Simulation summary

According to r2SCAN with HSE06 band edges, a substitutional F impurity at the O site in Bi$_2$Se$_3$O$_{10}$ [C2/c] (8f position, fractional coordinates 0.21, 0.4, 0.02, with the compound's decomposition products as reservoirs) has an energy of formation for net charge +1 with the electron chemical potential at the VBM of -1.05 eV, an energy of formation for net charge 0 with the electron chemical potential at the VBM of 1.27 eV and an energy of formation for net charge -1 with the electron chemical potential at the VBM of 4.31 eV.

At the r2SCAN+rVV10 with HSE06 band edges level, a Ge-site vacancy in SrBaGeS$_4$ [P2$_1$/m] (at the chemical potential limit most favorable to the defect) (remark: By its imaginary polar vibration the perfect crystal would distort at 0 K, and these numbers are for the undistorted form) shows an energy of formation for net charge +2 with the electron chemical potential at the VBM of -0.91 eV, an energy of formation for net charge +1 with the electron chemical potential at the VBM of 0.56 eV, an energy of formation for net charge 0 with the electron chemical potential at the VBM of 1.66 eV, an energy of formation for net charge -1 with the electron chemical potential at the VBM of 3.91 eV, an energy of formation for net charge -2 with the electron chemical potential at the VBM of 4.89 eV and an energy of formation for net charge -3 with the electron chemical potential at the VBM of 7.49 eV.

According to r2SCAN with HSE06 band edges, an Ag-site vacancy in Cr$_2$BiAgO$_8$ [I$\bar{4}$] (in equilibrium with the host's decomposition products) (remark: further charges may be stable; By its imaginary polar vibration the perfect crystal would distort at 0 K, and these numbers are for the undistorted form) has an energy of formation for net charge +1 with the electron chemical potential at the VBM of 1.46 eV and an energy of formation for net charge -1 with the electron chemical potential at the VBM of 2.50 eV.

At the r2SCAN+rVV10 with HSE06 band edges level, a substitutional Al impurity at the Si site in SnCd$_2$SiAs$_4$ [I$\bar{4}$] (at the chemical potential limit most favorable to the defect) shows an energy of formation for net charge 0 with the electron chemical potential at the VBM of 0.73 eV and an energy of formation for net charge -1 with the electron chemical potential at the VBM of 0.75 eV.

At the r2SCAN+rVV10 with HSE06 band edges level, a substitutional N impurity at the P site in CdSbP [C2] (at the chemical potential limit most favorable to the defect) shows an energy of formation for net charge 0 with the electron chemical potential at the VBM of 2.10 eV, an energy of formation for net charge -1 with the electron chemical potential at the VBM of 3.31 eV and an energy of formation for net charge -2 with the electron chemical potential at the VBM of 4.27 eV.

According to r2SCAN+rVV10 with HSE06 band edges, a substitutional F impurity at the S site in zinc phosphorus trisulfide [C2/m] (lattice site 8j, frac. coords. 0.25 0.33 0.25, grown under conditions where the defect forms most readily) has an energy of formation for net charge +1 with the electron chemical potential at the VBM of -0.32 eV and an energy of formation for net charge -1 with the electron chemical potential at the VBM of 2.48 eV.

According to r2SCAN with HSE06 band edges, a substitutional Ni impurity at the Sc site in BiScB$_2$O$_6$ [R$\bar{3}$] (at the chemical potential limit most favorable to the defect) has an energy of formation for net charge +1 with the electron chemical potential at the VBM of 0.17 eV, an energy of formation for net charge 0 with the electron chemical potential at the VBM of 1.19 eV, an energy of formation for net charge -1 with the electron chemical potential at the VBM of 2.27 eV, an energy of formation for net charge -2 with the electron chemical potential at the VBM of 7.09 eV and an energy of formation for net charge -3 with the electron chemical potential at the VBM of 11.61 eV.

According to r2SCAN with HSE06 band edges, a F-site vacancy in Y$_2$K$_5$Si$_4$O$_{13}$F [P2$_1$/m] (at the chemical potential limit most favorable to the defect) (remark: further charges may be stable) has an energy of formation for net charge +1 with the electron chemical potential at the VBM of -2.44 eV, an energy of formation for net charge 0 with the electron chemical potential at the VBM of 1.72 eV and an energy of formation for net charge -1 with the electron chemical potential at the VBM of 7.37 eV.

According to r2SCAN with HSE06 band edges, a substitutional La impurity at the Ca site in sarabauite CaSb$_{10}$O$_{10}$S$_6$ (at the chemical potential limit most favorable to the defect) (remark: further charges may be stable; The perfect crystal gains by a distortion that a defect or a carrier set off in another calculation, so it is probably unstable at 0 K, and these numbers are for the undistorted form) has an energy of formation for net charge +1 with the electron chemical potential at the VBM of -1.29 eV and an energy of formation for net charge 0 with the electron chemical potential at the VBM of 1.15 eV.

According to r2SCAN with HSE06 band edges, Mg on Ga's site in GaAlP2 [I-42d] (in the growth that favours it most) has an energy of formation for net charge 0 with the electron chemical potential at the VBM of 1.62 eV and an energy of formation for net charge -1 with the electron chemical potential at the VBM of 1.71 eV.

According to r2SCAN+rVV10 with HSE06 band edges, Te vacancy in Zn4TeSe3 [P-43m] (in the growth that favours it most) (remark: further charges may be stable) has an energy of formation for net charge +2 with the electron chemical potential at the VBM of 0.30 eV, an energy of formation for net charge +1 with the electron chemical potential at the VBM of 1.70 eV, an energy of formation for net charge 0 with the electron chemical potential at the VBM of 2.30 eV, an energy of formation for net charge -1 with the electron chemical potential at the VBM of 4.27 eV and an energy of formation for net charge -2 with the electron chemical potential at the VBM of 6.09 eV.

According to r2SCAN with HSE06 band edges, an O-site vacancy in cesium nitrite [P3$_1$21] (in equilibrium with the host's decomposition products) has an energy of formation for net charge +1 with the electron chemical potential at the VBM of -0.66 eV and an energy of formation for net charge 0 with the electron chemical potential at the VBM of 0.99 eV.

According to r2SCAN with HSE06 band edges, a substitutional La impurity at the Ca site in CaGaO$_4$B [Ccc2] (at the chemical potential limit most favorable to the defect) has an energy of formation for net charge +1 with the electron chemical potential at the VBM of -3.15 eV and an energy of formation for net charge -1 with the electron chemical potential at the VBM of 6.76 eV.

According to r2SCAN with HSE06 band edges, a H interstitial in Ta$_2$SnO$_6$ [C2/c] (at the chemical potential limit most favorable to the defect) has an energy of formation for net charge +1 with the electron chemical potential at the VBM of -0.34 eV and an energy of formation for net charge -1 with the electron chemical potential at the VBM of 4.43 eV.

At the r2SCAN+rVV10 with HSE06 band edges level, a substitutional Zn impurity at the In site in InMg$_2$AgSe$_4$ [I$\bar{4}$2m] (at the chemical potential limit most favorable to the defect) shows an energy of formation for net charge +1 with the electron chemical potential at the VBM of 1.78 eV, an energy of formation for net charge 0 with the electron chemical potential at the VBM of 1.41 eV and an energy of formation for net charge -1 with the electron chemical potential at the VBM of 1.67 eV.

At the r2SCAN with HSE06 band edges level, interstitial Be in MgBeS2 [I-42d] (in the growth that favours it most) shows an energy of formation for net charge +2 with the electron chemical potential at the VBM of -2.84 eV and an energy of formation for net charge 0 with the electron chemical potential at the VBM of 3.73 eV.

According to r2SCAN+rVV10 with HSE06 band edges, a substitutional Re impurity at the Mo site in molybdenum sulfide selenide [P$\bar{3}$m1] (at the chemical potential limit most favorable to the defect) has an energy of formation for net charge +1 with the electron chemical potential at the VBM of 0.18 eV and an energy of formation for net charge -1 with the electron chemical potential at the VBM of 2.22 eV.

At the r2SCAN with HSE06 band edges level, a Cl interstitial in monoclinic zirconia (at the chemical potential limit most favorable to the defect) (remark: further charges may be stable) shows an energy of formation for net charge +3 with the electron chemical potential at the VBM of 0.92 eV, an energy of formation for net charge +2 with the electron chemical potential at the VBM of 2.34 eV, an energy of formation for net charge +1 with the electron chemical potential at the VBM of 3.62 eV, an energy of formation for net charge 0 with the electron chemical potential at the VBM of 5.42 eV and an energy of formation for net charge -1 with the electron chemical potential at the VBM of 7.31 eV.

According to r2SCAN with HSE06 band edges, a substitutional Dy impurity at the Sr site in strontium zinc oxide [Pnma] (at the chemical potential limit most favorable to the defect) has an energy of formation for net charge +1 with the electron chemical potential at the VBM of -1.86 eV and an energy of formation for net charge 0 with the electron chemical potential at the VBM of 1.95 eV.

At the r2SCAN+rVV10 with HSE06 band edges level, a Cl-site vacancy in Hg$_3$Se$_2$Cl$_2$ [I2$_1$3] (at the chemical potential limit most favorable to the defect) shows an energy of formation for net charge +1 with the electron chemical potential at the VBM of -1.33 eV and an energy of formation for net charge -1 with the electron chemical potential at the VBM of 2.99 eV.

According to r2SCAN with HSE06 band edges, a S-site vacancy in HgCu$_2$GeSeS$_3$ [Cm] (2a position (0.89, 0, 0.75), optimal growth conditions for forming this defect) has an energy of formation for net charge 0 with the electron chemical potential at the VBM of 0.79 eV, an energy of formation for net charge -1 with the electron chemical potential at the VBM of 1.85 eV and an energy of formation for net charge -2 with the electron chemical potential at the VBM of 3.11 eV.

At the r2SCAN with HSE06 band edges level, a substitutional W impurity at the vanadium site in V$_3$IrO$_9$ [C2/c] (Wyckoff position 8f (0.12, 0.1, 0.18), at the chemical potential limit most favorable to the defect) (remark: further charges may be stable) shows an energy of formation for net charge 0 with the electron chemical potential at the VBM of 1.90 eV.

According to r2SCAN+rVV10 with HSE06 band edges, a substitutional Br impurity at the Se site in SbSe$_2$ [C2/m] (4i, frac. coords. 0.35 0 0.4, growth conditions minimizing the defect's E$_{form}$) (remark: further charges may be stable) has an energy of formation for net charge +1 with the electron chemical potential at the VBM of 0.27 eV and an energy of formation for net charge -1 with the electron chemical potential at the VBM of 2.56 eV.

At the r2SCAN+rVV10 with HSE06 band edges level, a Zn antisite on the Cd site in ordered Cd$_{0.25}$Zn$_{0.75}$Se [P$\bar{4}$m2] (at the chemical potential limit most favorable to the defect) shows an energy of formation for net charge 0 with the electron chemical potential at the VBM of -0.02 eV.